Computed values

Bi₂CaIn₆ (C2/m, monoclinic) by r2SCAN+rVV10 => mean Bader basin volume (Ca) 14.9 Å³, mean Bader basin volume (In) 27.6 Å³, mean Bader basin volume (Bi) 38.2 Å³
KNa3Br4 (Cmmm) by r2SCAN+rVV10 => mean Bader basin volume (K) 20.0 Å³, mean Bader basin volume (Na) 9.9 Å³, mean Bader basin volume (Br) 43.6 Å³
In₃Ni₂Sr₃ (C2/m, monoclinic) by DFT-r2SCAN => mean Bader basin volume (Sr) 21.4 Å³, mean Bader basin volume (Ni) 20.7 Å³, mean Bader basin volume (In) 37.3 Å³
GdOPZn (R-3m, rhombohedral) by DFT-r2SCAN => mean Bader basin volume (Gd) 15.6 Å³, mean Bader basin volume (Zn) 13.1 Å³, mean Bader basin volume (P) 24.2 Å³, mean Bader basin volume (O) 14.4 Å³